Calculated properties

| Compound | Symmetry | Method | Energy above hull [meV/atom] | Cohesive energy [eV/atom] | States at Fermi level [per eV per atom] | Unenhanced Sommerfeld coefficient [mJ/(mol K²)] | Density [g/cm³] |
|---|---|---|---|---|---|---|---|
| Y2CoGa | P21/m | DFT-r2SCAN | 113 | 4.30 | 0.71 | 6.72 | 5.71 |